First-principles data

orthorhombic Al1 Ba1 Ga1 Se4 (No. 40) was studied in HSE06, where its computed energy gap equals 3.40 eV.

Within r²SCAN, trigonal Cu3 Ga1 Ni6 Si2 (No. 164) is found to have a computed energy gap of 0.00 eV.

Within PBEsol, BiSbSe3 (P21/m) is found to have a computed smallest valence-to-conduction band gap at the same k-point of 0.380 eV.

The H_{i} defect in triclinic Bi1 O7 Y3 (No. 2) (chemical potentials set by the host's decomposition products) was studied in r²SCAN with HSE06 band edges (remark: further charges may be stable), where its ΔEf(q = -1) with the Fermi energy at the VBM equals 3.02 eV.

tetragonal Ag4 Ba2 Ga3 Zn1 (No. 115) was studied in r²SCAN, where its magnitude of CQ(Zn) equals 13.9 MHz and its highest Zn NQR frequency equals 4.16 MHz.

Within r²SCAN, trigonal F6 Ga3 Na1 O2 (No. 164) is found to have a V/N of 12.5 Å3/atom.

Within r²SCAN, orthorhombic Co1 Mn4 Ru1 (No. 65) is found to have a density of states at the Fermi level of 0.52 per eV per atom.

Within BSE on r²SCAN, NF3·HF (Cm) is found to have a N K-edge XLD of 26.63 Mb and an E_CBM − E_peak for the first N K-edge XANES peak (BSE) of 9.0 eV.

Within r²SCAN+rVV10, LuOI (P4/nmm) is found to have a √⟨u²⟩ per Cartesian component for Lu at 298 K of 0.081 Å, a √⟨u²⟩ per Cartesian component for O at 298 K of 0.084 Å and a √⟨u²⟩ per Cartesian component for I at 298 K of 0.120 Å.

tetragonal Al2 Pt5 Y1 (No. 139) was studied in r²SCAN, where its √⟨u²⟩ per Cartesian component for Y at 0 K equals 0.035 Å, its √⟨u²⟩ per Cartesian component for Pt at 0 K equals 0.030 Å and its √⟨u²⟩ per Cartesian component for Al at 0 K equals 0.048 Å.

Within r²SCAN, triclinic B2 O5 Pb2 (No. 1) (remark: signs depend on the cell's orientation) is found to have an electronic contribution to the Pockels coefficient r51 of -0.56 pm/V, an electronic contribution to the Pockels coefficient r23 of 0.14 pm/V, an electronic contribution to the Pockels coefficient r63 of -0.42 pm/V, an electronic contribution to the Pockels coefficient r11 of 0.15 pm/V, an electronic contribution to the Pockels coefficient r21 of 0.29 pm/V and an electronic contribution to the Pockels coefficient r52 of -0.39 pm/V.

The neutral V_{Ge} defect (6-fold site) in hexagonal Ge4 Hf1 Ni6 (No. 187) (relative to the pure elements, supercell of 33 atoms) was studied in PET-OMat-S (machine-learned potential), where its energy of formation equals 1.92 eV.

tetragonal As1 Pd2 Sb1 Sr1 (No. 129) was studied in r²SCAN, where its CIE L* equals 80, its CIELAB red-green coordinate a* equals -2, its CIELAB b* (+ yellow, − blue) equals 30 and its CIELAB chroma C* equals 30.

The Eu_{Hg} defect in orthorhombic Ba1 Hg1 Se2 (No. 26) (Wyckoff 2b, (x, y, z) = (0.5, 0.14, 0.51)) was studied in r²SCAN+rVV10 with HSE06 band edges, where its zero-phonon energy for electron capture at a centre of charge +1 equals 0.96 eV, its reorganisation energy λ for electron capture by a centre of charge +1 equals 0.17 eV, its avg. phonon energy (e⁻ capture at q = +1) equals 16 meV, its HR factor S, lower limit (e⁻ capture, charge state +1) equals 10.6, its classical barrier height Eb for radiationless electron capture at defect charge +1 equals 0.91 eV and its photoluminescence peak energy for radiative recombination of a conduction-band electron with the defect in charge state +1 equals 0.79 eV.

Within r²SCAN+rVV10, zincalstibite (Zn2AlSb(OH)12) is found to have a V/N of 8.7 Å3/atom.

tetragonal La1 Na1 O1 Te1 (No. 129) was studied in r²SCAN+D3(BJ)-ATM (remark: without LO-TO splitting), where its highest Γ-point phonon frequency equals 430 cm^-1.